First-principles data

When Na2LiPS4 (I-42m) is calculated with r2SCAN+rVV10, the total magnetic moment per formula unit is 0.00 μB.